According to r²SCAN, CdCu₂GeSe₂Te₂ (Fmm2) has a volume of the conventional unit cell (32 atoms) of 827.1 Å³.
At the r²SCAN level, Yb₂TlF₆ (I4̄2m) shows a volume of the conventional unit cell of 342.2 Å³ and a number of formula units Z of 2.
According to r²SCAN, SnGaV₄N₂ (P6̄m2) has a volume of the conventional unit cell (8 atoms) of 102.6 Å³ and a volume per atom of 12.82 Å³.
At the revTPSS level, CoFe₃Hf₂ (P6₃/mmc) shows a volume of the conventional unit cell of 163.0 Å³ and a number of atoms in the cell of 12.